Simulation summary

1. Be2GeP4Sn (space group I-4, no. 82): PET-OMAD-S (machine-learned potential) unit cell volume 294.2 Å³, number of atoms in the cell 16
2. GeHg3Se4 (space group C2, no. 5): optPBE-vdW (remark: doubtful: it relaxed to a cell whose proportions differ from the given one's by over 8%) unit cell volume (16 atoms) 492.6 Å³
3. Ce4Mn4O11 (space group Pm): r2SCAN+U unit cell volume (19 atoms) 249.7 Å³
4. CoPd (space group R-3m, no. 166): vdW-DF-cx (remark: not the ground state) unit cell volume (hexagonal axes, Z = 3) 77.33 Å³
5. IrNiSi4 (space group R-3m, no. 166): DFT (r2SCAN) unit cell volume (hexagonal axes) 255.3 Å³, number of atoms in the cell 18
6. Hf3K2Se6 (space group C2/m, no. 12): r2SCAN+rVV10 unit cell volume (22 atoms) 580.8 Å³
7. AlAs2Ga (space group Pm, no. 6): SevenNet-l3i5 (machine-learned potential) unit cell volume 379.8 Å³, number of formula units Z 4, volume per atom 23.74 Å³
8. CCa3 (space group Cmme, no. 67): DFT (r2SCAN) unit cell volume 461.0 Å³, number of formula units Z 4, volume per atom 28.81 Å³
9. TeZn (space group P42/mnm, no. 136): DFT-LDA unit cell volume 235.1 Å³, number of atoms in the cell 8
10. Sr2SnO4 (space group Pbam): r2SCAN+rVV10 unit cell volume (14 atoms) 205.1 Å³
11. S2Zr (space group P21/c, no. 14): DFT (PBEsol) unit cell volume (12 atoms) 238.2 Å³, volume per atom 19.85 Å³
12. cubic Ag2O (space group Pn-3m, no. 224): DFT (PBE) unit cell volume 112.0 Å³, number of formula units Z 2
13. Fr2S2Te (space group Cmc21, no. 36): DFT (r2SCAN) unit cell volume (20 atoms) 783.3 Å³, volume per atom 39.16 Å³
14. ZrTi3O8 (space group Cm): DFT (r2SCAN) unit cell volume 304.5 Å³, number of formula units Z 2
15. K2SnWF12 (space group Cmmm): DFT (PBE) unit cell volume (32 atoms) 620.7 Å³
16. CoCuGe2Pd2 (space group C2/m, no. 12): DFT (r2SCAN) unit cell volume (Z = 2) 166.4 Å³, volume per atom 13.87 Å³
17. Eu2O7SbV (space group Ima2, no. 46): DFT (r2SCAN) unit cell volume 556.6 Å³, number of atoms in the cell 44, volume per atom 12.65 Å³
18. Hf3In3IrPd (space group P-6, no. 174): PET-OMat-S (machine-learned potential) unit cell volume (Z = 1) 162.5 Å³, volume per atom 20.32 Å³
19. GdHg3Y2 (space group P4/mmm, no. 123): DFT (r2SCAN) unit cell volume (6 atoms) 153.7 Å³, volume per atom 25.62 Å³
20. rock-salt LaSb (space group Fm-3m): DFT (r2SCAN) unit cell volume 282.7 Å³, number of formula units Z 4
21. As3SbSi2Zn2 (space group C2, no. 5): DFT (r2SCAN) unit cell volume 365.9 Å³, number of formula units Z 2, volume per atom 22.87 Å³
22. F4O2Rb2Te (space group I4/m, no. 87): DFT (r2SCAN) unit cell volume 344.9 Å³, number of formula units Z 2
23. InGaAs2 (space group P3m1): PBE+D4 unit cell volume 103.6 Å³, number of atoms in the cell 4
24. rocksalt GeS: DFT (PBE) unit cell volume 162.3 Å³, number of atoms in the cell 8, volume per atom 20.29 Å³
25. Pt2SiSn (space group P21/m, no. 11): DFT (r2SCAN) unit cell volume 143.9 Å³, number of formula units Z 2
26. TaTiW2 (space group Pmmm, no. 47): DFT (PBEsol) unit cell volume 64.28 Å³, number of formula units Z 1, volume per atom 16.07 Å³
27. Al2CdTe4 (space group I-42m, no. 121): HSEsol unit cell volume (Z = 2) 440.4 Å³, volume per atom 31.46 Å³
28. KSbSe3Zn (space group P21/m, no. 11): r2SCAN+rVV10 unit cell volume 348.8 Å³, number of formula units Z 2, volume per atom 29.07 Å³
29. Mo2N (space group P-31m, no. 162): r2SCAN+rVV10 unit cell volume (Z = 3) 109.0 Å³, volume per atom 12.11 Å³
30. CdCu2S3SeSn (space group Cm, no. 8): r2SCAN+rVV10 unit cell volume (16 atoms) 346.9 Å³
31. Fe3Li4MoP4 (space group Amm2, no. 38): MACE-MPA-0 (machine-learned potential) unit cell volume (24 atoms) 338.0 Å³, volume per atom 14.08 Å³
32. MoReTe8VW (space group Cm, no. 8): rev-vdW-DF2 unit cell volume 603.5 Å³, number of atoms in the cell 24